Rb2Hg7 (P-3m1, #164) was studied in r2SCAN, where its unit cell volume (9 atoms) equals 282.4 Å³ and its volume per atom equals 31.38 Å³. Tb4TaAl12 (Im-3m, #229) was studied in r2SCAN, where its cell volume equals 666.7 Å³, its number of atoms in the cell equals 34 and its volume per atom equals 19.61 Å³. V7Fe17Ga4Al4 (I4/mmm, #139) was studied in r2SCAN, where its conventional cell volume equals 776.3 Å³ and its number of atoms in the cell equals 64. Within PET-MAD-S 1.6+D3(BJ) (machine-learned potential), copper iodide (P3m1, #156) is found to have a cell volume of 311.2 Å³ and a number of formula units Z of 6. NdCo2Ge2 (I4/mmm) was studied in PBEsol, where its volume of the conventional unit cell (10 atoms) equals 159.7 Å³. Au2GeO3 (Cc, #9) was studied in MACE-MPA-0+D3(BJ) (machine-learned potential), where its cell volume (Z = 4) equals 369.2 Å³ and its volume per atom equals 15.38 Å³. Within r²SCAN+rVV10, CLYB (Fm-3m, #225) is found to have a volume of the conventional unit cell of 1317 Å³ and a number of atoms in the cell of 40. Ca2Ag7 (Cmcm, #63) was studied in r2SCAN, where its conventional cell volume equals 736.2 Å³ and its number of atoms in the cell equals 36. Ca2RuPtO6 (C2/m, #12) was studied in PBEsol, where its volume of the unit cell equals 222.5 Å³ and its number of atoms in the cell equals 20. Within PBE, rock-salt ScS (Fm-3m) is found to have a unit-cell volume (8 atoms) of 141.8 Å³ and a volume per atom of 17.72 Å³. HfNb2N3 (I4/mmm) was studied in MACE-MPA-0 (machine-learned potential), where its unit-cell volume (12 atoms) equals 136.0 Å³. Within r2SCAN, ordered Na2PdPtIn0.5Ga0.5 (P2/m, #10) is found to have a unit cell volume of 209.3 Å³ and a number of atoms in the cell of 10. Within r2SCAN, La5Ru4As2P2O6 (I4/mmm, #139) is found to have a volume of the unit cell of 680.2 Å³, a number of atoms in the cell of 38 and a volume per atom of 17.90 Å³. Sr2ZrTiO6 (P4/mmm, #123) was studied in MACE-MPA-0 (machine-learned potential), where its cell volume equals 135.8 Å³, its number of formula units Z equals 1 and its volume per atom equals 13.58 Å³. Within r2SCAN, Zn2BeO3 (Cc, #9) is found to have a volume of the unit cell (Z = 4) of 236.2 Å³ and a volume per atom of 9.840 Å³. Within PET-OMAD-S (machine-learned potential), cassiterite (tin dioxide) is found to have a cell volume V of 73.07 Å³ and a number of atoms in the cell of 6. GaAl4N2As3 (I-4m2, #119) was studied in HISS, where its unit cell volume (20 atoms) equals 332.0 Å³. Cs3Ag3As2 (R-3m, #166) was studied in HSE06, where its conventional cell volume (hexagonal axes, Z = 3) equals 822.7 Å³. CsLuS2 (R-3m, #166) was studied in PBE, where its cell volume V (hexagonal axes, Z = 3) equals 339.6 Å³ and its volume per atom equals 28.30 Å³. Cs2NaAlCl6 (Fm-3m, #225) was studied in PBEsol, where its cell volume V equals 1063 Å³ and its number of formula units Z equals 4. Ga2ZnGeO6 (R3) was studied in r2SCAN, where its unit cell volume (hexagonal axes) equals 291.7 Å³ and its number of formula units Z equals 3. Within r2SCAN, Sc3ZrN4 (Pm-3m, #221) is found to have a unit cell volume (Z = 1) of 92.08 Å³. Within r2SCAN, Ti11Co4Pt9 (P2/m) is found to have a unit cell volume of 348.7 Å³ and a number of atoms in the cell of 24. full-Heusler LuNi2Sn was studied in r2SCAN, where its unit cell volume (Z = 4) equals 255.0 Å³ and its volume per atom equals 15.94 Å³.